Formula, Space group, Case, Functional, Remark, Result
trigonal BaAl2Sn2O8, P-3, -, r²SCAN, doubtful, hole mass (harmonic mean over directions) 7.342 m_e
monoclinic BaSbO3, C2/m, -, HSE, doubtful, hole mass (harmonic mean over directions) 0.592 m_e
orthorhombic ordered K2CuAs0.5Sb0.5, Amm2, under uniaxial strain of -3% in the [100] direction, r²SCAN, -, hole mass (harmonic mean over directions) 1.736 m_e
CdHg3MgSe5, Imm2, -, r²SCAN, doubtful: the gap is so narrow that the bands may be inverted, hole mass (harmonic mean over directions) 0.103 m_e
orthorhombic C5H10CdN4O4S2, P2_12_12_1, under 6 GPa pressure, HSE06+D3(BJ), doubtful, hole mass (harmonic mean over directions) 3.243 m_e
monoclinic ordered PbSr0.5Ca0.5Te2, P2/m, -, TM, -, hole mass (harmonic mean over directions) 0.324 m_e
monoclinic ordered CaMg2Te0.5S2.5, C2/m, -, GGA-PBEsol, -, hole mass (harmonic mean over directions) 0.400 m_e; shear modulus (Hill average) 41.74 GPa; Young's modulus (Hill average) 103.2 GPa; highest zone-centre vibration of the computed cell 355.4 cm⁻¹; energy of mixing from CaMg2S3 and CaMg2Te3 in the P-3m1 structure 34.87 meV/atom; Poisson's ratio (Hill average) 0.236
LiHfNO, Pmmn, -, r²SCAN, doubtful, hole mass (harmonic mean over directions) 0.428 m_e
monoclinic Hg3ZrSe2Br6, P2_1/c, -, DFT-LDA, -, hole mass (harmonic mean over directions) 2.275 m_e
triclinic Al3Sc6In2GaN12, P-1, -, r²SCAN, -, hole mass (harmonic mean over directions) 0.711 m_e; energy of mixing from AlSc2InN4 and AlSc2GaN4 in the P2/m structure 6.821 meV/atom
tetragonal ordered CdGe0.5Si0.5N2, I-42m, (001) plane strained biaxially by +3%, mBJ, -, hole mass (harmonic mean over directions) 2.109 m_e
Ca4Ga6O13, I-43m, -, GGA-PBEsol, doubtful, hole mass (harmonic mean over directions) 6.429 m_e